{"formula": "zinc-blende CdSe", "sg": "F-43m", "xc": "PET-OMAD-S (machine-learned potential)", "average linear CTE at 300 K [ppm/°C]": 2.905, "mode-averaged Grüneisen parameter at T = 300 K": 0.315, "C_P(T = 300 K) [J/(mol K)]": 48.20, "S(298.15 K) [J/(mol K)]": 86.76, "experiment": "CdSe (P63mc): linear thermal expansion coefficient = 3.8 10⁻⁶/K (300 K), heat capacity = 11.8 cal/(mol K), standard entropy = 80.3 J/(mol K) (298 K)"}
{"formula": "rock-salt CaS", "sg": "#225", "xc": "PET-OMAD-S (machine-learned potential)", "average linear CTE at 300 K [ppm/°C]": 12.20, "mode-averaged Grüneisen parameter at T = 300 K": 1.295, "C_P(T = 300 K) [J/(mol K)]": 46.78, "S(298.15 K) [J/(mol K)]": 56.72, "experiment": "linear thermal expansion coefficient = 14.8 10⁻⁶/K (cubic, 273 to 1123 K), heat capacity = 47.4 J/(mol K) (single crystal, 298 K), standard entropy = 56.5 J/(mol K) (B1, 298 K)"}